Calculated properties

r2SCAN meta-GGA predicts that Y<sub>3</sub>ScIr<sub>4</sub> (P4/mmm) has an energy above hull of 20 meV/atom, a cohesive energy of 6.52 eV/atom, a states at Fermi level of 0.28 per eV per atom, an unenhanced Sommerfeld coefficient of 5.36 mJ/(mol K²), a density of 11.78 g/cm³ and a formation energy with spin-orbit coupling of -0.882 eV/atom.
r2SCAN meta-GGA predicts that La<sub>8</sub>Ir<sub>3</sub> (R-3) has an energy above hull of 65 meV/atom, a cohesive energy of 5.32 eV/atom, a states at Fermi level of 1.06 per eV per atom, an unenhanced Sommerfeld coefficient of 27.4 mJ/(mol K²), a density of 7.68 g/cm³ and a formation energy with spin-orbit coupling of -0.500 eV/atom.
r2SCAN meta-GGA gives Sc2Rh3Ir3 (Pmmm) an energy above hull of 6 meV/atom, a cohesive energy of 6.37 eV/atom, a states at Fermi level of 0.98 per eV per atom, an unenhanced Sommerfeld coefficient of 18.40 mJ/(mol K²), a density of 13.57 g/cm³ and a formation energy with spin-orbit coupling of -0.655 eV/atom.
r2SCAN meta-GGA predicts that Ta<sub>4</sub>Nb<sub>3</sub>Mo (P4/mmm) has an energy above hull of 22 meV/atom, a cohesive energy of 7.14 eV/atom, a states at Fermi level of 1.20 per eV per atom, an unenhanced Sommerfeld coefficient of 22.72 mJ/(mol K²), a density of 12.89 g/cm³ and a formation energy with spin-orbit coupling of -0.046 eV/atom.
r2SCAN meta-GGA predicts that Y<sub>3</sub>Ga<sub>2</sub>Al<sub>7</sub> (Cmmm) has an energy above hull of 69 meV/atom, a cohesive energy of 4.03 eV/atom, a states at Fermi level of 0.30 per eV per atom, an unenhanced Sommerfeld coefficient of 8.4 mJ/(mol K²) and a density of 4.16 g/cm³.
r2SCAN meta-GGA predicts that Ir<sub>5</sub>In<sub>3</sub> (Cmmm) has an energy above hull of 175 meV/atom, a cohesive energy of 5.34 eV/atom, a states at Fermi level of 0.66 per eV per atom, an unenhanced Sommerfeld coefficient of 12.48 mJ/(mol K²), a density of 16.8 g/cm³ and a formation energy with spin-orbit coupling of 0.029 eV/atom.
r2SCAN meta-GGA predicts that ScAg<sub>7</sub> (Fm-3m) has an energy above hull of 107 meV/atom, a cohesive energy of 3.02 eV/atom, a states at Fermi level of 0.29 per eV per atom, an unenhanced Sommerfeld coefficient of 5.52 mJ/(mol K²) and a density of 9.33 g/cm³.
r2SCAN meta-GGA gives BaFePu<sub>2</sub>N<sub>4</sub> (Cmcm) an energy above hull of 0.0 meV/atom, a cohesive energy of 5.18 eV/atom, a states at Fermi level of 0.50 per eV per atom, an unenhanced Sommerfeld coefficient of 9.52 mJ/(mol K²), a density of 9.82 g/cm³ and a formation energy with spin-orbit coupling of -1.171 eV/atom.
r2SCAN meta-GGA predicts that Sr3NiRhO6 (R-3c) has an energy above hull of 0.0 meV/atom, a cohesive energy of 5.13 eV/atom, a states at Fermi level of 0.32 per eV per atom, an unenhanced Sommerfeld coefficient of 8.2 mJ/(mol K²) and a density of 5.92 g/cm³.
r2SCAN meta-GGA predicts that tetragonal Nb<sub>5</sub>Ge<sub>3</sub> has an energy above hull of 13 meV/atom, a cohesive energy of 6.02 eV/atom, a states at Fermi level of 0.45 per eV per atom, an unenhanced Sommerfeld coefficient of 8.48 mJ/(mol K²) and a density of 8.50 g/cm³. Experimentally, it has a density of 8.55 g/cm³ (W5Si3 type, X-ray density).
r2SCAN meta-GGA gives ScPd<sub>2</sub>Pt<sub>5</sub> (I4/mmm) an energy above hull of 0.0 meV/atom, a cohesive energy of 5.66 eV/atom, a states at Fermi level of 1.01 per eV per atom, an unenhanced Sommerfeld coefficient of 19.04 mJ/(mol K²), a density of 16.57 g/cm³ and a formation energy with spin-orbit coupling of -0.563 eV/atom.
r2SCAN meta-GGA predicts that BaAlGe (P63/mmc) has an energy above hull of 0.0 meV/atom, a cohesive energy of 3.74 eV/atom, a states at Fermi level of 0.46 per eV per atom, an unenhanced Sommerfeld coefficient of 3.27 mJ/(mol K²) and a density of 4.61 g/cm³.
r2SCAN meta-GGA gives YPd<sub>6</sub>Au<sub>6</sub> (Immm) an energy above hull of 72 meV/atom, a cohesive energy of 4.08 eV/atom, a states at Fermi level of 0.44 per eV per atom, an unenhanced Sommerfeld coefficient of 13.4 mJ/(mol K²), a density of 13.85 g/cm³ and a formation energy with spin-orbit coupling of -0.293 eV/atom.
r2SCAN meta-GGA predicts that ScZrCu2 (P4/mmm) has an energy above hull of 36 meV/atom, a cohesive energy of 4.56 eV/atom, a states at Fermi level of 0.67 per eV per atom, an unenhanced Sommerfeld coefficient of 6.32 mJ/(mol K²) and a density of 6.38 g/cm³.
r2SCAN+rVV10 gives Y4Bi3As (Cmmm) an energy above hull of 36 meV/atom, a cohesive energy of 4.79 eV/atom, a states at Fermi level of 0.12 per eV per atom, an unenhanced Sommerfeld coefficient of 2.24 mJ/(mol K²), a density of 7.47 g/cm³ and a formation energy with spin-orbit coupling of -1.267 eV/atom.
r2SCAN meta-GGA predicts that TiNb2Ir5 (Pbam) has an energy above hull of 59 meV/atom, a cohesive energy of 7.33 eV/atom, a states at Fermi level of 0.54 per eV per atom, an unenhanced Sommerfeld coefficient of 10.24 mJ/(mol K²), a density of 16.31 g/cm³ and a formation energy with spin-orbit coupling of -0.674 eV/atom.
r2SCAN meta-GGA predicts that Ta<sub>3</sub>Nb<sub>2</sub>Al (Cmmm) has an energy above hull of 70 meV/atom, a cohesive energy of 6.83 eV/atom, a states at Fermi level of 0.83 per eV per atom, an unenhanced Sommerfeld coefficient of 11.76 mJ/(mol K²), a density of 11.87 g/cm³ and a formation energy with spin-orbit coupling of -0.114 eV/atom.
r2SCAN meta-GGA gives Ta3NbPt (P21/m) an energy above hull of 76 meV/atom, a cohesive energy of 7.52 eV/atom, a states at Fermi level of 0.63 per eV per atom, an unenhanced Sommerfeld coefficient of 7.45 mJ/(mol K²), a density of 15.9 g/cm³ and a formation energy with spin-orbit coupling of -0.321 eV/atom.
r2SCAN meta-GGA gives CoPSe (Pmn2<sub>1</sub>) an energy above hull of 23 meV/atom, a cohesive energy of 4.00 eV/atom, a states at Fermi level of 0.02 per eV per atom, an unenhanced Sommerfeld coefficient of 0.15 mJ/(mol K²) and a density of 6.29 g/cm³. As measured, CoPSe (pyrite type, high-pressure modification, Pa-3) has a density of 6.29 g/cm³ (298 K, X-ray density).
r2SCAN meta-GGA gives SrFeNiAs<sub>2</sub> (I-4m2) an energy above hull of 0.0 meV/atom, a cohesive energy of 4.06 eV/atom, a states at Fermi level of 0.47 per eV per atom, an unenhanced Sommerfeld coefficient of 5.55 mJ/(mol K²) and a density of 6.16 g/cm³.
r2SCAN meta-GGA predicts that ScRh<sub>2</sub>Si<sub>3</sub> (I4/mmm) has an energy above hull of 75 meV/atom, a cohesive energy of 5.66 eV/atom, a states at Fermi level of 0.38 per eV per atom, an unenhanced Sommerfeld coefficient of 5.34 mJ/(mol K²) and a density of 5.83 g/cm³.
r2SCAN meta-GGA gives La<sub>2</sub>CuGa (Fm-3m) an energy above hull of 75 meV/atom, a cohesive energy of 4.01 eV/atom, a states at Fermi level of 0.93 per eV per atom, an unenhanced Sommerfeld coefficient of 8.72 mJ/(mol K²) and a density of 6.60 g/cm³.
r2SCAN meta-GGA gives CaPt<sub>7</sub>Bi<sub>2</sub>P<sub>2</sub> (I4/mmm) an energy above hull of 43 meV/atom, a cohesive energy of 5.01 eV/atom, a states at Fermi level of 0.44 per eV per atom, an unenhanced Sommerfeld coefficient of 12.4 mJ/(mol K²), a density of 13.42 g/cm³ and a formation energy with spin-orbit coupling of -0.520 eV/atom.
r2SCAN meta-GGA predicts that Y<sub>3</sub>Ir<sub>2</sub>Ge<sub>2</sub> (Pbcm) has an energy above hull of 0.0 meV/atom, a cohesive energy of 5.90 eV/atom, a states at Fermi level of 0.49 per eV per atom, an unenhanced Sommerfeld coefficient of 7.98 mJ/(mol K²), a density of 9.02 g/cm³ and a formation energy with spin-orbit coupling of -0.981 eV/atom.
r2SCAN meta-GGA gives SrAg<sub>7</sub>Zn<sub>5</sub> (Imm2) an energy above hull of 9 meV/atom, a cohesive energy of 2.39 eV/atom, a states at Fermi level of 0.31 per eV per atom, an unenhanced Sommerfeld coefficient of 9.5 mJ/(mol K²) and a density of 8.52 g/cm³.
r2SCAN+rVV10 predicts that Ti<sub>3</sub>Te<sub>4</sub> (P6<sub>3</sub>/m) has an energy above hull of 12 meV/atom, a cohesive energy of 4.40 eV/atom, a states at Fermi level of 0.42 per eV per atom, an unenhanced Sommerfeld coefficient of 7.00 mJ/(mol K²), a density of 5.85 g/cm³ and a formation energy with spin-orbit coupling of -0.856 eV/atom.
r2SCAN meta-GGA gives Fe<sub>5</sub>SiB<sub>2</sub> (I4/mcm) an energy above hull of 0.0 meV/atom, a cohesive energy of 5.31 eV/atom, a states at Fermi level of 0.52 per eV per atom, an unenhanced Sommerfeld coefficient of 9.76 mJ/(mol K²) and a density of 6.91 g/cm³.
r2SCAN meta-GGA gives Pt<sub>12</sub>AgSn<sub>3</sub> (P4/mmm) an energy above hull of 21 meV/atom, a cohesive energy of 5.33 eV/atom, a states at Fermi level of 0.66 per eV per atom, an unenhanced Sommerfeld coefficient of 25.0 mJ/(mol K²), a density of 18.04 g/cm³ and a formation energy with spin-orbit coupling of -0.252 eV/atom.
r2SCAN meta-GGA gives Ba<sub>2</sub>RuIr<sub>3</sub>O<sub>12</sub> (Cm) an energy above hull of 54 meV/atom, a cohesive energy of 5.09 eV/atom, a states at Fermi level of 0.25 per eV per atom, an unenhanced Sommerfeld coefficient of 10.8 mJ/(mol K²), a density of 7.49 g/cm³ and a formation energy with spin-orbit coupling of -1.454 eV/atom.
r2SCAN meta-GGA gives FeSbAs (P2<sub>1</sub>/c) an energy above hull of 47 meV/atom, a cohesive energy of 3.38 eV/atom, a states at Fermi level of 0.16 per eV per atom, an unenhanced Sommerfeld coefficient of 1.11 mJ/(mol K²), a density of 7.59 g/cm³ and a formation energy with spin-orbit coupling of -0.023 eV/atom.
r2SCAN+rVV10 gives Ba2BiAs2 (Immm) an energy above hull of 27 meV/atom, a cohesive energy of 3.69 eV/atom, a states at Fermi level of 0.36 per eV per atom, an unenhanced Sommerfeld coefficient of 4.25 mJ/(mol K²), a density of 6.69 g/cm³ and a formation energy with spin-orbit coupling of -1.073 eV/atom.
r2SCAN meta-GGA gives MgFe<sub>6</sub>Ge<sub>6</sub> (Immm) an energy above hull of 29 meV/atom, a cohesive energy of 4.13 eV/atom, a states at Fermi level of 0.27 per eV per atom, an unenhanced Sommerfeld coefficient of 8.2 mJ/(mol K²) and a density of 7.33 g/cm³. Experimentally, MgFe6Ge6 (P6/mmm) has a density of 7.3 g/cm³.